DFT results

[PBE] Ag (#225): volume of the unit cell = 71.27 Å³, number of atoms in the cell = 4
[PBEsol] Hf2Ge (#140): volume of the unit cell (Z = 4) = 225.4 Å³, volume per atom = 18.78 Å³
[HSE06] Al6S2OSe6 (#44): volume of the unit cell (30 atoms) = 723.8 Å³
[PET-OMat-S (machine-learned potential)] Sc4CoAu2Ga (R-3m): volume of the unit cell (hexagonal axes, Z = 3) = 446.1 Å³
[HSE06+D3(BJ)] Cd2TeCl2 (#164): volume of the unit cell (Z = 1) = 127.0 Å³
[r2SCAN] InGaPSb (P2221): volume of the unit cell = 217.4 Å³, number of atoms in the cell = 8, volume per atom = 27.17 Å³
[r2SCAN+rVV10] Zn(OH)F (#160): volume of the unit cell (hexagonal axes, Z = 3) = 119.6 Å³
[r2SCAN+rVV10] FeTe (#67): volume of the unit cell = 201.0 Å³, number of atoms in the cell = 8
[PBEsol] BaAl2Se2Te2 (Cccm): volume of the unit cell = 878.3 Å³, number of formula units Z = 4
[r2SCAN] hexagonal LiBH4: volume of the unit cell (12 atoms) = 109.7 Å³, volume per atom = 9.140 Å³
[rev-vdW-DF2] ZnSnGe2O4 (#8): volume of the unit cell = 220.2 Å³, number of formula units Z = 2
[r2SCAN+U] Ba2NiMnO6 (#225): volume of the unit cell = 499.6 Å³, number of atoms in the cell = 40, volume per atom = 12.49 Å³
[MACE-MPA-0 (a learned potential that was trained on PBE), at its own relaxed structure and not DFT's] ZrCl3 (P63/mcm): volume of the unit cell = 311.0 Å³, number of atoms in the cell = 8, volume per atom = 38.87 Å³
[optB88-vdW] W2NiPt (Pmmm): volume of the unit cell (4 atoms) = 58.49 Å³
[r2SCAN+U] perovskite YTiO3: volume of the unit cell = 232.4 Å³, number of atoms in the cell = 20
[r2SCANh] Cu3Ge2Nb2O12 (#201): volume of the unit cell (38 atoms) = 391.4 Å³
[HSE12s] YAgAl (#62): volume of the unit cell (Z = 4) = 261.0 Å³
[r2SCAN+U] SrMg24Zn4Ni3O32 (#139): volume of the unit cell (Z = 2) = 1231 Å³, volume per atom = 9.620 Å³
[r2SCAN] AlCr2S4 (#227): volume of the unit cell (Z = 8) = 1013 Å³
[r2SCAN] FeB-type LaSi: volume of the unit cell = 206.9 Å³, number of formula units Z = 4
[r2SCAN] YZnAsO (#166): volume of the unit cell (hexagonal axes, 24 atoms) = 417.4 Å³
[PET-OMat-S (machine-learned potential)] Mg3Cd2ZnSe6 (P3m1): volume of the unit cell (12 atoms) = 328.6 Å³
[r2SCANh] Mg2CdZn2Se5 (#44): volume of the unit cell = 504.6 Å³, number of formula units Z = 2
[r2SCAN] ferroelectric LiTaO3 (#161): volume of the unit cell (hexagonal axes) = 315.4 Å³, number of atoms in the cell = 30, volume per atom = 10.51 Å³